Computed values

1. TlLa2AgS4 [Cmcm]: HSE computed least direct gap 2.36 eV, computed band gap with spin-orbit coupling 2.00 eV, computed least direct gap with spin-orbit coupling 2.34 eV
2. NpBa2Rb3Se6 [C2/m]: HSE computed least direct gap 1.17 eV
3. AgCoBr3 [R3c]: HSE computed least direct gap 3.12 eV
4. GdRuO3 [Pnma]: HSE computed least direct gap 1.79 eV, density 8.72 g/cm³, energy above competing phases 31 meV/atom